{"compound": "cesium sodium zinc phosphide (CsNaZn2P2)", "space_group": "P4mm", "method": "B3PW91", "volume of the conventional unit cell (6 atoms) [Å³]": 150.0}
{"compound": "Ga5P3Sb2", "space_group": "R3m", "method": "mBEEF", "volume of the conventional unit cell (hexagonal axes) [Å³]": 713.0, "number of atoms in the cell": 30, "volume per atom [Å³]": 23.77}
{"compound": "Sc-Hf-Zr-Al compound ScHfZrAl", "space_group": "Pmmm", "method": "r²SCAN", "volume of the conventional unit cell (Z = 1) [Å³]": 82.60}
{"compound": "Bi2Th3O7Se2", "space_group": "P4/nmm", "method": "r2SCAN+rVV10", "volume of the conventional unit cell [Å³]": 998.5, "number of atoms in the cell": 56, "volume per atom [Å³]": 17.83}
{"compound": "Fe2B2O5", "space_group": "P-1", "method": "r²SCAN", "volume of the conventional unit cell (Z = 2) [Å³]": 179.8}
{"compound": "beta-Ta3Ge", "method": "DFT-LDA", "volume of the conventional unit cell [Å³]": 530.6, "number of formula units Z": 8, "volume per atom [Å³]": 16.58}
{"compound": "hafnium tin oxide (Hf3SnO8)", "space_group": "P-43m", "method": "PET-OMAD-S (machine-learned potential)", "volume of the conventional unit cell [Å³]": 131.0, "number of atoms in the cell": 12}
{"compound": "gallium aluminum phosphide (Ga2AlP3)", "space_group": "P3m1", "method": "GGA-PBEsol", "volume of the conventional unit cell (Z = 1) [Å³]": 121.2}
{"compound": "PbTaSbO6", "space_group": "P-31c", "method": "r²SCAN", "volume of the conventional unit cell [Å³]": 264.1, "number of formula units Z": 2}
{"compound": "Na2TiO2F", "space_group": "C2/m", "method": "r2SCAN+U", "volume of the conventional unit cell [Å³]": 271.0, "number of atoms in the cell": 24}
{"compound": "In4As3Sb", "space_group": "P3m1", "method": "GGA-PBE", "volume of the conventional unit cell [Å³]": 250.2, "number of atoms in the cell": 8}
{"compound": "Ba-Sr-Na compound Ba2SrNa", "space_group": "Cmmm", "method": "r²SCAN", "volume of the conventional unit cell (8 atoms) [Å³]": 462.7, "volume per atom [Å³]": 57.84}
{"compound": "barium magnesium zirconium oxide (Ba4MgZr5O15)", "space_group": "Cmmm", "method": "r²SCAN", "volume of the conventional unit cell [Å³]": 729.9, "number of formula units Z": 2}
{"compound": "magnesium zinc cadmium sulfide (Mg2Zn2CdS5)", "space_group": "Cm", "method": "PET-OMAD-S+D3(BJ) (machine-learned potential)", "volume of the conventional unit cell [Å³]": 418.3, "number of atoms in the cell": 20}
{"compound": "copper iron selenide (CuFeSe2)", "space_group": "P-42m", "method": "r²SCAN", "volume of the conventional unit cell (Z = 2) [Å³]": 171.8, "volume per atom [Å³]": 21.48}
{"compound": "RhBi2", "space_group": "C2/m", "method": "TM", "volume of the conventional unit cell (Z = 4) [Å³]": 293.8}
{"compound": "gallium niobium oxide (GaNbO4)", "space_group": "C2/m", "method": "r2SCAN+rVV10", "volume of the conventional unit cell (24 atoms) [Å³]": 297.8}
{"compound": "3R-MoS2", "method": "PET-OMat-S+D3(BJ) (machine-learned potential)", "volume of the conventional unit cell (hexagonal axes) [Å³]": 157.1, "number of atoms in the cell": 9, "volume per atom [Å³]": 17.45}
{"compound": "cesium bismuth oxide (CsBiO2)", "space_group": "C2/c", "method": "HSE", "volume of the conventional unit cell (Z = 4) [Å³]": 405.0}
{"compound": "InAlO3", "space_group": "R3m", "method": "MACE-MPA-0 (machine-learned potential)", "volume of the conventional unit cell (hexagonal axes) [Å³]": 168.4, "number of formula units Z": 3, "volume per atom [Å³]": 11.23}
{"compound": "vanadium phosphide (VP4)", "space_group": "C2/m", "method": "DFT-LDA", "volume of the conventional unit cell (Z = 2) [Å³]": 149.7}
{"compound": "calcium lanthanum tantalum oxide (Ca3LaTa3O12)", "space_group": "R3m", "method": "SevenNet-0 (machine-learned potential)", "volume of the conventional unit cell (hexagonal axes, Z = 3) [Å³]": 742.6}
{"compound": "BiIn2O3F3", "space_group": "P2/c", "method": "r2SCAN+rVV10", "volume of the conventional unit cell (Z = 2) [Å³]": 246.1, "volume per atom [Å³]": 13.67}
{"compound": "Ga3P2As", "space_group": "Cm", "method": "GGA-PBEsol", "volume of the conventional unit cell [Å³]": 501.4, "number of atoms in the cell": 24, "volume per atom [Å³]": 20.89}